Task: estimate the r2SCAN meta-GGA result for orthorhombic CaNbO3.
Answer: cell volume V 244.6 Å³ and number of atoms in the cell 20

Q: What does GGA-PBEsol give for TaOsP (space group P-62m)?
A: The unit-cell volume (Z = 3) is 127.4 Å³ and the volume per atom is 14.15 Å³.